Simulation summary

At the DFT-r2SCAN level, cubic Pd<sub>6</sub>In<sub>2</sub>B (Fm-3m) shows a Bader volume averaged over Pd sites of 16.5 Å³, a Bader volume averaged over In sites of 15.6 Å³ and a Bader volume averaged over B sites of 5.8 Å³.
At the DFT-r2SCAN level, triclinic Bi<sub>3</sub>IrO<sub>7</sub> (P-1) shows a Bader volume averaged over Bi sites of 18.6 Å³, a Bader volume averaged over Ir sites of 11.9 Å³ and a Bader volume averaged over O sites of 13.1 Å³.
At the r2SCAN+rVV10 level, C10H14Cl4CoN4 (C2/c) shows a Bader volume averaged over Co sites of 12.7 Å³, a Bader volume averaged over C sites of 10.1 Å³, a Bader volume averaged over N sites of 14.8 Å³, a Bader volume averaged over H sites of 4.8 Å³ and a Bader volume averaged over Cl sites of 33.3 Å³.
At the r2SCAN+rVV10 level, monoclinic GeSbCl (P2/m) shows a Bader volume averaged over Ge sites of 21.1 Å³, a Bader volume averaged over Sb sites of 35.0 Å³ and a Bader volume averaged over Cl sites of 33.1 Å³.
At the DFT-r2SCAN level, hexagonal Ti<sub>6</sub>SiTe<sub>2</sub> (P-62m) shows a Bader volume averaged over Ti sites of 12.8 Å³, a Bader volume averaged over Si sites of 23.1 Å³ and a Bader volume averaged over Te sites of 30.1 Å³.
At the DFT-r2SCAN level, YMgCu (P-62m) shows a Bader volume averaged over Y sites of 18.4 Å³, a Bader volume averaged over Mg sites of 9.2 Å³ and a Bader volume averaged over Cu sites of 36.4 Å³.
At the r2SCAN+rVV10 level, triclinic ZrCl<sub>2</sub> (P-1) shows a Bader volume averaged over Zr sites of 15.9 Å³ and a Bader volume averaged over Cl sites of 27.5 Å³.
At the r2SCAN+rVV10 level, monoclinic K<sub>3</sub>BiBr<sub>6</sub> (P2<sub>1</sub>/c) shows a Bader volume averaged over K sites of 22.1 Å³, a Bader volume averaged over Bi sites of 21.7 Å³ and a Bader volume averaged over Br sites of 43.8 Å³.
At the DFT-r2SCAN level, BiSF (P63/mmc) shows a Bader volume averaged over Bi sites of 20.3 Å³, a Bader volume averaged over S sites of 31.0 Å³ and a Bader volume averaged over F sites of 13.8 Å³.
At the DFT-r2SCAN level, triclinic Pd<sub>13</sub>Se<sub>2</sub> (P-1) shows a Bader volume averaged over Pd sites of 15.5 Å³ and a Bader volume averaged over Se sites of 15.5 Å³.
According to DFT-r2SCAN, hexagonal Ta<sub>5</sub>S<sub>8</sub> (P6<sub>3</sub>/mmc) has a Bader volume averaged over Ta sites of 13.3 Å³ and a Bader volume averaged over S sites of 21.6 Å³.
At the DFT-r2SCAN level, CaCrOTe2 (C2/m) shows a Bader volume averaged over Ca sites of 13.1 Å³, a Bader volume averaged over Cr sites of 11.4 Å³, a Bader volume averaged over O sites of 14.3 Å³ and a Bader volume averaged over Te sites of 34.9 Å³.
According to DFT-r2SCAN, orthorhombic Sr<sub>2</sub>PdZn<sub>2</sub> (Amm2) has a Bader volume averaged over Sr sites of 21.0 Å³, a Bader volume averaged over Pd sites of 29.4 Å³ and a Bader volume averaged over Zn sites of 29.1 Å³.
According to r2SCAN+U, monoclinic SnVO<sub>2</sub> (C2/m) has a Bader volume averaged over Sn sites of 21.1 Å³, a Bader volume averaged over V sites of 8.2 Å³ and a Bader volume averaged over O sites of 12.6 Å³.
According to DFT-r2SCAN, hexagonal CaPd<sub>2</sub>Pt<sub>3</sub> (P6/mmm) has a Bader volume averaged over Ca sites of 13.4 Å³, a Bader volume averaged over Pd sites of 17.0 Å³ and a Bader volume averaged over Pt sites of 20.2 Å³.
According to DFT-r2SCAN, rhombohedral Sc<sub>6</sub>AsO<sub>12</sub> (R-3) has a Bader volume averaged over Sc sites of 8.3 Å³, a Bader volume averaged over As sites of 6.0 Å³ and a Bader volume averaged over O sites of 12.6 Å³.